[r²SCAN] GaZnGeN3 (space group C2221, no. 20), temperature: 300, carriers: electrons, doping: 19: mobility of electrons at 300 K by AMSET along the second-best axis = 1478 cm²/(V s), share of polar phonons in the pure crystal's scattering of electrons at 300 K = 87 %, rate at which polar phonons scatter electrons in the pure crystal at 300 K = 5.5 per ps, mobility with 10¹⁹ electrons per cm³ at 300 K by AMSET = 345 cm²/(V s), conductivity with 10¹⁹ electrons per cm³ at 300 K by AMSET = 553 S/cm, peak power factor with electrons at 300 K by AMSET along the best axis = 6.5 μW/(cm K²)
[r²SCAN] ZnGeO3 ilmenite, temperature: 300, carriers: electrons, doping: 19: mobility of electrons at 300 K by AMSET along the second-best axis = 225 cm²/(V s), share of polar phonons in the pure crystal's scattering of electrons at 300 K = 95 %, rate at which polar phonons scatter electrons in the pure crystal at 300 K = 29.0 per ps, mobility with 10¹⁹ electrons per cm³ at 300 K by AMSET = 168 cm²/(V s), conductivity with 10¹⁹ electrons per cm³ at 300 K by AMSET = 268 S/cm, peak power factor with electrons at 300 K by AMSET along the best axis = 3.3 μW/(cm K²)